{"compound": "Ga2AlAs3", "space_group": "I-4m2, tetragonal", "method": "GFN1-xTB (tight binding)", "unit cell volume [Å³]": 278.6, "number of atoms in the cell": 12}
{"compound": "YBi7Au8O24", "space_group": "Pm, monoclinic", "method": "r2SCAN", "volume of the conventional unit cell [Å³]": 585.6, "number of formula units Z": 1}
{"compound": "hexagonal diamond Si", "space_group": "P63/mmc", "method": "r2SCAN+rVV10", "unit cell volume (4 atoms) [Å³]": 80.08}
{"compound": "KAlSi2O6", "space_group": "P2_1, monoclinic", "method": "r2SCAN", "cell volume V [Å³]": 299.2, "number of atoms in the cell": 20, "volume per atom [Å³]": 14.96}
{"compound": "BaSrZrTiO6", "space_group": "P4_2/m, tetragonal", "method": "rigid-ion Morse (force field)", "remark": "doubtful", "unit cell volume [Å³]": 268.5, "number of atoms in the cell": 20}
{"compound": "Si3GeSn2", "space_group": "Cm", "method": "MACE-MPA-0 (machine-learned potential)", "cell volume [Å³]": 301.5, "number of atoms in the cell": 12}
{"compound": "CuGeSiP3", "space_group": "Cm, monoclinic", "method": "r2SCAN+rVV10", "cell volume [Å³]": 219.8, "number of atoms in the cell": 12}
{"compound": "CaCuBi", "space_group": "P6_3/mmc, hexagonal", "method": "r2SCAN", "cell volume V (Z = 2) [Å³]": 149.4, "volume per atom [Å³]": 24.89}
{"compound": "In4N3Sb", "space_group": "Pm, monoclinic", "method": "r2SCAN", "conventional cell volume [Å³]": 155.3, "number of atoms in the cell": 8}
{"compound": "P-AuBr", "method": "MACE-MPA-0+D3(BJ) (machine-learned potential)", "unit cell volume [Å³]": 219.6, "number of formula units Z": 4, "volume per atom [Å³]": 27.45}
{"compound": "Hf5In", "space_group": "P4/mmm, tetragonal", "method": "r2SCAN", "conventional cell volume (Z = 1) [Å³]": 132.7}
{"compound": "4H-Ag", "space_group": "P6_3/mmc, hexagonal", "method": "EAM (force field)", "cell volume V (4 atoms) [Å³]": 68.21}
{"compound": "SnGe2SeTe2", "space_group": "P3m1, trigonal", "method": "PBEsol", "cell volume V [Å³]": 157.0, "number of formula units Z": 1, "volume per atom [Å³]": 26.17}
{"compound": "D03 Mg3Pr", "method": "PBEsol", "unit cell volume (16 atoms) [Å³]": 396.1}
{"compound": "Cd5OS4", "space_group": "I-4", "method": "r2SCAN", "unit cell volume [Å³]": 464.0, "number of atoms in the cell": 20}
{"compound": "Hf2AsN", "space_group": "P63/mmc", "method": "r2SCAN", "cell volume (Z = 2) [Å³]": 121.9, "volume per atom [Å³]": 15.24}